Calculated properties

LiAg2Ga3O6 in C2/m by DFT (r2SCAN) => calculated smallest direct gap 1.698 eV
Zr2Ru in Cmcm by DFT (r2SCAN) => unscreened plasma energy of free electrons 4.11 eV, least unscreened plasma energy over polarisations 3.49 eV, lowest plasmon 13.04 eV, sunlight absorbed by an opaque piece 40 %, daylight through a 10 nm film 17 %, width of hyperbolic range 0.00 eV
ScNi2RuB in P4/mmm by DFT (r2SCAN) => plasma frequency 1.51 eV, rms Fermi velocity 3.06 ×10⁵ m/s, resistivity times mean free path 78.4 ×10⁻¹⁶ Ω m², lowest plasma frequency 1.34 eV, highest plasma frequency 1.81 eV, resistivity times mean free path along best axis 61.9 ×10⁻¹⁶ Ω m²
α-ZnP2 in P43212 by DFT (r2SCAN) => mean electron effective mass 0.95 electron masses
MgSc2S4 thiospinel by DFT (r2SCAN) => rms displacement along one axis at 298 K (Mg) 0.099 Å, rms displacement along one axis at 298 K (Sc) 0.094 Å, rms displacement along one axis at 298 K (S) 0.092 Å
PbB4O7 in Pmn21, carbon replacing oxygen, at (0.22, 0.87, 0.32) on the 4b Wyckoff position by r²SCAN with HSE06 band edges (remark: further charges may be stable) => zero phonon line (hole capture at charge -2) 3.60 eV, relaxation energy (hole capture at charge -2) 1.24 eV, mean phonon energy (hole capture at charge -2) 89 meV, emission peak if radiative (hole capture at charge -2) 2.37 eV, emission width at 300 K (hole capture at charge -2) 0.81 eV
Mg3CdTe4 in P-4m2 by TASK => calculated excess of the least direct gap over the band gap in TASK 0.00 eV
SrNi2Si3 in Cmcm by DFT (r2SCAN) => reflectance (450 nm) 45 %, reflectance (550 nm) 53 %, reflectance (633 nm) 57 %, reflectance (650 nm) 57 %
Pd8Ga2S in C2/m by DFT (r2SCAN) => mean Bader basin volume (Pd) 16.0 Å³, mean Bader basin volume (Ga) 11.2 Å³, mean Bader basin volume (S) 13.5 Å³
KNdS2 in R-3m by r²SCAN+rVV10 => field gradient Vzz (K) -1.32 ×10²¹ V/m², field gradient's asymmetry (K) 0.00, quadrupole coupling size (K) 1.92 MHz, highest NQR line (K) 0.961 MHz, field gradient Vzz (S) 0.089 ×10²¹ V/m², field gradient's asymmetry (S) 0.00
ZnHfN2 in P3m1 by evGW0 from r²SCAN => least direct gap by evGW0 3.85 eV
Ba3Ti2S7 in Cmmm by r²SCAN+rVV10 => distance to the next valence band 0.00 eV
ZrICl in C2/m, freestanding sheet, 2-layer slab by rVV10 => cleavage energy 0.4 J/m²
LT-TiPtGe, uniaxial strain ∥ [110]: +1.5%, transverse dimensions constant by hybrid DFT (HSE06) => calculated band gap 1.6 eV
amorphous La2O3, Mn on La's site by hybrid DFT (HSE06) (remark: this method missed its lab check; a learned potential made the glass) => standard deviation over sites of the vertical level above valence band (charge +2 to +1) 0.63 eV, standard deviation over sites of the vertical level above valence band (charge +1 to 0) 0.37 eV, standard deviation over sites of the vertical level above valence band (charge 0 to -1) 0.21 eV, standard deviation over sites of the vertical level above valence band (charge -1 to 0) 0.28 eV
GdNi(SO4)(OH)3 in Pnma by r²SCAN+U => electrons per atom (filled shells, H 1s) 0.3, band centre from the valence band top (filled shells, H 1s) -6.08 eV, electrons per atom (filled shells, S 3p) 1.2, band centre from the valence band top (filled shells, S 3p) -7.16 eV, electrons per atom (filled shells, O 2p) 5.0, band centre from the valence band top (filled shells, O 2p) -3.59 eV
B1 LaSb, p-type transport by r²SCAN with spin–orbit coupling (remark: The undoped crystal's own electrons and holes change the coefficient by 10 μV/K or more up to 10²⁰ per cm³ at 300 K, up to 10²⁰ at 600 K and up to 10²⁰ at 900 K, and the second set's often at heavier doping and lower temperature too. Those values, of which some even have their sign reversed, hang on the overlap, and on giving electrons and holes the same relaxation time. r2SCAN can close a real gap. HSE06 gives these bands no gap) => highest power factor over relaxation time (300 K) 9.8 ×10¹⁰ W/(m K² s), highest power factor over relaxation time (600 K) 29 ×10¹⁰ W/(m K² s), highest power factor over relaxation time (900 K) 48 ×10¹⁰ W/(m K² s)
AgCu2PO4 in P4/n by r²SCAN+rVV10 => density 5.90 g/cm³, energy above competing phases 99 meV/atom, cohesive energy 4.58 eV/atom
CaMgGa6 in Pmm2 by DFT (r2SCAN) => elastic constant (C44) 4.5 GPa, elastic constant (C55) 20.3 GPa, elastic constant (C66) 12.5 GPa
CaPtAs in I41md by DFT (r2SCAN) => states at the Fermi level per eV per atom of its element (Ca 3d) 0.17, states at the Fermi level per eV per atom of its element (Pt 5d) 0.32, states at the Fermi level per eV per atom of its element (As 4s) 0.021, states at the Fermi level per eV per atom of its element (As 4p) 0.47
MoIr3 in P63/mmc, inner-shell 3d electrons of Mo atoms, reference: molybdenum, in space group 229 by DFT (r2SCAN) => binding energy from the Fermi level 228.50 eV, binding energy shift 0.60 eV, initial state part of the shift 0.82 eV, screening part of the shift -0.22 eV
NaInSi2O6 pyroxene, p-type transport by r²SCAN with spin–orbit coupling => highest power factor over relaxation time (300 K) 11 ×10¹⁰ W/(m K² s), highest power factor over relaxation time (600 K) 16 ×10¹⁰ W/(m K² s), highest power factor over relaxation time (900 K) 18 ×10¹⁰ W/(m K² s)
SnSb2Te4 on HfNBr by r²SCAN+rVV10 with HSE06 band edges => electron barrier from the lower sheet into the upper -0.336 eV
Ag2HgGeTe4 in I-4 by PET-OMAD-S (machine-learned potential) => volume 31 Å³ per atom